Simulation summary

Q: What does r2SCAN meta-GGA give for Pd4Ba2GeAs3 (P-4m2, No. 115)?
A: The distance between the nearest palladium and arsenic atoms is 2.57 Å, the distance between the nearest palladium and germanium atoms is 2.57 Å and the distance between the nearest barium and palladium atoms is 3.43 Å.

Q: What does r2SCAN meta-GGA give for CuGdO3 (R-3c, No. 167)?
A: The bulk modulus divided by modulus of rigidity is 2.43, the vl is 5.93 km/s, the transverse sound velocity is 3.06 km/s, the average elastic wave velocity vm is 3.42 km/s, the T_Debye is 461 K and the minimal lattice thermal conductivity (k_min) is 1.4 W/m·K.

Q: What does r2SCAN+rVV10 with HSE06 band edges give for Ni on Mg's site in MgHg2Se3 (Imm2)?
A: The PL FWHM (300 K, electron capture, initial charge +1) is 0.28 eV.

Task: estimate the r2SCAN meta-GGA result for Bi6Ba5O18 (P1, No. 1).
Answer: mass density 8.04 g/cm3, energy above the convex hull of competing phases 19 meV atom⁻¹, E_coh 4.41 eV per atom and density of states at the Fermi level 0.06 per eV per atom